DFT results

LiBa2AgO4 (P4/mmm)
functional: r2SCAN meta-GGA
EFG Vzz (Ba): -14.8 ×10²¹ V/m²
ηQ(Ba): 0.33
absolute value of the nuclear quadrupole coupling constant of barium: 84.4 MHz
highest NQR transition frequency for Ba: 42.9 MHz
EFG Vzz (O): 14.7 ×10²¹ V/m²
ηQ(O): 0.33

SrCuS2 (P4/nmm)
functional: r2SCAN meta-GGA
EFG Vzz (Sr): 3.70 ×10²¹ V/m²
ηQ(Sr): 0.00
absolute value of the nuclear quadrupole coupling constant of strontium: 27.3 MHz
highest NQR transition frequency for Sr: 4.55 MHz
EFG Vzz (Cu): -7.34 ×10²¹ V/m²
ηQ(Cu): 0.00

Cs2PdH4F10 (P2_1/c)
functional: r2SCAN meta-GGA
EFG Vzz (Cs): 3.22 ×10²¹ V/m²
ηQ(Cs): 0.02
absolute value of the nuclear quadrupole coupling constant of cesium: 0.267 MHz
highest NQR transition frequency for Cs: 0.057 MHz

Cs3GeCl6 (P2_1/c)
functional: r2SCAN+rVV10
EFG Vzz (Ge): 0.57 ×10²¹ V/m²
ηQ(Ge): 0.24
absolute value of the nuclear quadrupole coupling constant of germanium: 2.72 MHz
highest NQR transition frequency for Ge: 0.450 MHz

Sr7Pd2Ag2 (Imm2)
functional: r2SCAN meta-GGA
EFG Vzz (Pd): 3.87 ×10²¹ V/m²
ηQ(Pd): 0.76
absolute value of the nuclear quadrupole coupling constant of palladium: 61.8 MHz
highest NQR transition frequency for Pd: 17.0 MHz

MgCrIr4Ga2 (P4/mmm)
functional: r2SCAN meta-GGA
EFG Vzz (Mg): -0.06 ×10²¹ V/m²
ηQ(Mg): 0.21
absolute value of the nuclear quadrupole coupling constant of magnesium: 0.303 MHz
highest NQR transition frequency for Mg: 0.090 MHz
ηQ(Cr): 0.93

MnCoAs (Pnma)
functional: r2SCAN meta-GGA
EFG Vzz (Mn): -2.50 ×10²¹ V/m²
ηQ(Mn): 0.04
absolute value of the nuclear quadrupole coupling constant of manganese: 20.0 MHz
highest NQR transition frequency for Mn: 5.99 MHz
EFG Vzz (Co): 1.40 ×10²¹ V/m²
ηQ(Co): 0.74

CuCoF4 (I4/mcm)
functional: r2SCAN+U
EFG Vzz (Cu): -17.4 ×10²¹ V/m²
ηQ(Cu): 0.04
absolute value of the nuclear quadrupole coupling constant of copper: 92.6 MHz
highest NQR transition frequency for Cu: 46.3 MHz
EFG Vzz (Co): 1.59 ×10²¹ V/m²
ηQ(Co): 0.00

SrPdSn (Pnma)
functional: r2SCAN meta-GGA
EFG Vzz (Sr): 2.99 ×10²¹ V/m²
ηQ(Sr): 0.28
absolute value of the nuclear quadrupole coupling constant of strontium: 22.0 MHz
highest NQR transition frequency for Sr: 3.65 MHz
EFG Vzz (Pd): 7.89 ×10²¹ V/m²
ηQ(Pd): 0.18

SnTeSe4 (P2/m)
functional: r2SCAN+rVV10
EFG Vzz (Sn): 0.35 ×10²¹ V/m²
ηQ(Sn): 0.93
EFG Vzz (Te): 2.24 ×10²¹ V/m²
ηQ(Te): 0.70

BaSrAuAl (R3m)
functional: r2SCAN+rVV10
EFG Vzz (Ba): -5.02 ×10²¹ V/m²
ηQ(Ba): 0.00
absolute value of the nuclear quadrupole coupling constant of barium: 28.6 MHz
highest NQR transition frequency for Ba: 14.3 MHz
EFG Vzz (Sr): 0.79 ×10²¹ V/m²
ηQ(Sr): 0.00

Sr2Pt3O9 (I23)
functional: r2SCAN meta-GGA
EFG Vzz (Sr): 12.2 ×10²¹ V/m²
ηQ(Sr): 0.00
absolute value of the nuclear quadrupole coupling constant of strontium: 90.2 MHz
highest NQR transition frequency for Sr: 15.0 MHz

Th3P4-type Ce3S4
functional: r2SCAN meta-GGA
EFG Vzz (S): 1.26 ×10²¹ V/m²
ηQ(S): 0.22
absolute value of the nuclear quadrupole coupling constant of sulfur: 2.11 MHz
highest NQR transition frequency for S: 1.06 MHz

ReSbOF10 (Cmmm)
functional: r2SCAN+rVV10
EFG Vzz (Re): 8.65 ×10²¹ V/m²
ηQ(Re): 0.02
absolute value of the nuclear quadrupole coupling constant of rhenium: 406 MHz
highest NQR transition frequency for Re: 122 MHz
EFG Vzz (Sb): 14.1 ×10²¹ V/m²
ηQ(Sb): 0.02

CaPd4Pt2 (I4/mmm)
functional: r2SCAN meta-GGA
EFG Vzz (Ca): 1.49 ×10²¹ V/m²
ηQ(Ca): 0.00
absolute value of the nuclear quadrupole coupling constant of calcium: 1.47 MHz
highest NQR transition frequency for Ca: 0.315 MHz
EFG Vzz (Pd): 4.13 ×10²¹ V/m²
ηQ(Pd): 0.72

AlSiS3 (P-31m)
functional: r2SCAN+rVV10
EFG Vzz (Al): -0.23 ×10²¹ V/m²
ηQ(Al): 0.00
absolute value of the nuclear quadrupole coupling constant of aluminum: 0.822 MHz
highest NQR transition frequency for Al: 0.247 MHz
EFG Vzz (Si): -4.27 ×10²¹ V/m²
ηQ(Si): 0.00

LaSc5Zn4 (P4/mmm)
functional: r2SCAN meta-GGA
EFG Vzz (La): -16.3 ×10²¹ V/m²
ηQ(La): 0.00
absolute value of the nuclear quadrupole coupling constant of lanthanum: 81.0 MHz
highest NQR transition frequency for La: 17.4 MHz

Sr3In3Al2 (Cmcm)
functional: r2SCAN meta-GGA
EFG Vzz (Al): 0.55 ×10²¹ V/m²
ηQ(Al): 0.48
absolute value of the nuclear quadrupole coupling constant of aluminum: 1.95 MHz
highest NQR transition frequency for Al: 0.561 MHz

LaCe2Pd4Si4 (Immm)
functional: r2SCAN meta-GGA
EFG Vzz (La): -3.19 ×10²¹ V/m²
ηQ(La): 0.63
absolute value of the nuclear quadrupole coupling constant of lanthanum: 15.9 MHz
highest NQR transition frequency for La: 3.26 MHz

Cr2VO6 (Pbcn)
functional: r2SCAN+U
EFG Vzz (V): 2.92 ×10²¹ V/m²
ηQ(V): 0.89
absolute value of the nuclear quadrupole coupling constant of vanadium: 3.67 MHz
highest NQR transition frequency for V: 0.721 MHz

NaCa3OsO6 (R-3c)
functional: r2SCAN meta-GGA
EFG Vzz (Na): -1.43 ×10²¹ V/m²
ηQ(Na): 0.00
absolute value of the nuclear quadrupole coupling constant of sodium: 3.61 MHz
highest NQR transition frequency for Na: 1.80 MHz
EFG Vzz (Ca): -2.22 ×10²¹ V/m²
ηQ(Ca): 0.58

CaIn5S8 (F-43m)
functional: r2SCAN+rVV10
EFG Vzz (Ca): 0.00 ×10²¹ V/m²

CaRh6Si3As (P-6m2)
functional: r2SCAN meta-GGA
EFG Vzz (As): 3.46 ×10²¹ V/m²
ηQ(As): 0.00
absolute value of the nuclear quadrupole coupling constant of arsenic: 26.0 MHz
highest NQR transition frequency for As: 13.0 MHz

FeRh4Ge2 (R-3m)
functional: r2SCAN meta-GGA
EFG Vzz (Fe): 0.03 ×10²¹ V/m²
EFG Vzz (Ge): 0.96 ×10²¹ V/m²
ηQ(Ge): 0.00
absolute value of the nuclear quadrupole coupling constant of germanium: 4.54 MHz
highest NQR transition frequency for Ge: 0.757 MHz

BaLuCuFeO5 (P4mm)
functional: r2SCAN+U
EFG Vzz (Ba): 10.6 ×10²¹ V/m²
ηQ(Ba): 0.00
absolute value of the nuclear quadrupole coupling constant of barium: 60.5 MHz
highest NQR transition frequency for Ba: 30.3 MHz
EFG Vzz (Lu): -1.16 ×10²¹ V/m²
ηQ(Lu): 0.00

Ca2P2Se6 (R-3)
functional: r2SCAN+rVV10
EFG Vzz (Ca): 0.007 ×10²¹ V/m²
ηQ(Ca): 0.00
absolute value of the nuclear quadrupole coupling constant of calcium: 0.0066 MHz
highest NQR transition frequency for Ca: 0.0014 MHz
EFG Vzz (P): 0.058 ×10²¹ V/m²
ηQ(P): 0.00

Pd7Cu4Ga (P-3m1)
functional: r2SCAN meta-GGA
EFG Vzz (Ga): -3.09 ×10²¹ V/m²
ηQ(Ga): 0.00
absolute value of the nuclear quadrupole coupling constant of gallium: 12.8 MHz
highest NQR transition frequency for Ga: 6.39 MHz

TlEu2S3 (P-3m1)
functional: r2SCAN+rVV10
EFG Vzz (Tl): -5.94 ×10²¹ V/m²
ηQ(Tl): 0.00

Ba2Cd(HPO4)2(H2PO4)2 (P2_1/c)
functional: r2SCAN meta-GGA
EFG Vzz (Ba): -6.77 ×10²¹ V/m²
ηQ(Ba): 0.98
absolute value of the nuclear quadrupole coupling constant of barium: 38.6 MHz
highest NQR transition frequency for Ba: 22.2 MHz
EFG Vzz (Cd): -4.19 ×10²¹ V/m²
ηQ(Cd): 0.64

Hf2RhIr (Cmcm)
functional: r2SCAN meta-GGA
EFG Vzz (Rh): -7.85 ×10²¹ V/m²
ηQ(Rh): 0.74

Pd5Cu4Al (P4/mmm)
functional: r2SCAN meta-GGA
EFG Vzz (Al): 0.11 ×10²¹ V/m²
ηQ(Al): 0.00
absolute value of the nuclear quadrupole coupling constant of aluminum: 0.389 MHz
highest NQR transition frequency for Al: 0.117 MHz

Ti3Mn4Ge4 (Immm)
functional: r2SCAN meta-GGA
EFG Vzz (Mn): -2.47 ×10²¹ V/m²
ηQ(Mn): 0.96
absolute value of the nuclear quadrupole coupling constant of manganese: 19.7 MHz
highest NQR transition frequency for Mn: 5.25 MHz